DFT results

Calculations on cubic double perovskite strontium aluminum niobate with BLYP yield a cell volume V of 496.4 Å³, a number of formula units Z of 4 and a volume per atom of 12.41 Å³.
Calculations on NbW<sub>4</sub>Si<sub>3</sub>C<sub>8</sub> (P3m1) with PBEsol yield a cell volume V of 190.8 Å³, a number of formula units Z of 1 and a volume per atom of 11.93 Å³.
With r2SCAN, we obtain for Pb<sub>2</sub>CdHgSe<sub>4</sub> (I-42m) a cell volume V of 550.1 Å³, a number of atoms in the cell of 16 and a volume per atom of 34.38 Å³.
Calculations on Au2CSe (P1) with r2SCAN+rVV10 yield a cell volume V (Z = 18) of 1414 Å³.
With r2SCAN, we obtain for Ge<sub>2</sub>Si<sub>5</sub>C<sub>5</sub> (Cm) (remark: doubtful) a cell volume V (24 atoms) of 331.2 Å³.
With r2SCAN, we obtain for Cu<sub>3</sub>Pb (Pmmn) a cell volume V (8 atoms) of 124.6 Å³.
With r2SCAN, we obtain for AgAu4Sn (C2/m) a cell volume V of 220.4 Å³, a number of atoms in the cell of 12 and a volume per atom of 18.37 Å³.
With r2SCAN, we obtain for LaZr<sub>6</sub>Ni<sub>7</sub>In<sub>3</sub>Bi<sub>4</sub> (R3) a cell volume V (hexagonal axes, 63 atoms) of 1283 Å³.
With MACE-MPA-0 (machine-learned potential), we obtain for MgTiZnPt (F-43m) a cell volume V (Z = 4) of 253.2 Å³ and a volume per atom of 15.83 Å³.
Calculations on Lu<sub>2</sub>Pt (Pnma) with r2SCAN+rVV10 yield a cell volume V of 272.8 Å³ and a number of atoms in the cell of 12.
Calculations on alpha-silver gallium oxide (R-3m) with WC yield a cell volume V (hexagonal axes) of 145.5 Å³ and a number of formula units Z of 3.
Calculations on SrSnTeO<sub>6</sub> (P312) with r2SCAN yield a cell volume V of 131.5 Å³ and a number of atoms in the cell of 9.
With r2SCAN+SOC, we obtain for HfTiRuZn (I4/mmm) a cell volume V (Z = 4) of 258.1 Å³.
Calculations on manganese trifluoride (MnF<sub>3</sub>) (C2/c) with r2SCAN+U yield a cell volume V of 202.4 Å³ and a number of atoms in the cell of 16.
With LDA, we obtain for zinc telluride (ZnTe) a cell volume V (Z = 4) of 213.1 Å³.
With CHGNet 0.3.0 (machine-learned potential), we obtain for Pb<sub>3</sub>SeTe<sub>2</sub> (Pmmn) a cell volume V of 406.1 Å³ and a number of formula units Z of 2.
Calculations on MgAg<sub>2</sub>SnSe<sub>4</sub> (I-42m) with PBEsol yield a cell volume V of 428.0 Å³, a number of formula units Z of 2 and a volume per atom of 26.75 Å³.
With r2SCAN+rVV10, we obtain for zinc blende manganese(II) selenide (F-43m) a cell volume V of 196.1 Å³ and a number of formula units Z of 4.
Calculations on Ag<sub>3</sub>Cu<sub>3</sub>Sn<sub>2</sub> (Pm) with RPBE yield a cell volume V (Z = 1) of 144.2 Å³.
Calculations on Rb<sub>2</sub>Li<sub>4</sub>Br<sub>5</sub>Cl (C2) with PBEsol yield a cell volume V (24 atoms) of 623.5 Å³.
With r2SCAN+rVV10, we obtain for Al<sub>3</sub>AsSe<sub>3</sub> (R3m) a cell volume V (hexagonal axes, Z = 3) of 495.4 Å³ and a volume per atom of 23.59 Å³.
Calculations on Na<sub>2</sub>In<sub>2</sub>GeSe<sub>6</sub> (Cc) with r2SCAN yield a cell volume V (Z = 4) of 1292 Å³.
With r2SCAN+rVV10, we obtain for LiCdI<sub>3</sub> (C2/m) a cell volume V of 732.0 Å³ and a number of atoms in the cell of 20.
With HISS, we obtain for Cu2CdSnSSe3 (Cm) a cell volume V (Z = 2) of 378.4 Å³.
Calculations on Ti<sub>2</sub>Mo<sub>2</sub>S<sub>5</sub>Se<sub>3</sub> (P3m1) with r2SCAN+D3(BJ) yield a cell volume V of 233.7 Å³ and a number of formula units Z of 1.
With optB88-vdW, we obtain for ReSTe (R3m) a cell volume V (hexagonal axes) of 194.4 Å³ and a number of atoms in the cell of 9.
Calculations on NbSnS2Se2 (P3m1) with rev-vdW-DF2 yield a cell volume V of 134.4 Å³, a number of formula units Z of 1 and a volume per atom of 22.41 Å³.
Calculations on HfTaSi (P4/nmm) with rev-vdW-DF2 yield a cell volume V (6 atoms) of 106.5 Å³.
With r2SCAN+rVV10, we obtain for MgIn2GeN4 (Pmn21) a cell volume V (16 atoms) of 215.8 Å³.
Calculations on Zn<sub>6</sub>S<sub>5</sub>Se (R3m) with r2SCAN yield a cell volume V (hexagonal axes) of 723.4 Å³ and a number of atoms in the cell of 36.
Calculations on barium zirconium selenide (BaZrSe<sub>3</sub>) (Cmmm) with r2SCAN+D3(BJ) yield a cell volume V (20 atoms) of 570.8 Å³.
Calculations on Rb5CuSb2 (R-3m) with PBEsol yield a cell volume V (hexagonal axes) of 927.2 Å³ and a number of atoms in the cell of 24.